Computed values

Formula & Space group & System & Theory & Result \\
\hline
ordered Sn$_{0.5}$Ge$_{0.5}$Se & No. 26 & nanosheet, number of layers: 2 & rev-vdW-DF2 & cleavage energy 0.52 J/m2 \\
Ge$_5$Si & No. 156 & under biaxial strain of +0.75% in the (11$\bar{2}$0) plane & rev-vdW-DF2 & volume 23.7 Å³/atom \\
SrHgF$_4$ & No. 140 & - & PBEsol & calculated least direct gap 2.44 eV \\
LaAlGeSe$_4$ & No. 40 & - & the Wannier-Mott model (on r²SCAN's masses and permittivity) & binding energy of the exciton by the Wannier-Mott model 0.095 eV; radius of the exciton by the Wannier-Mott model 10.4 Å \\